r²SCAN+U run on CoSc2SnO6 (R3) finished: bulk modulus B0 = 180 GPa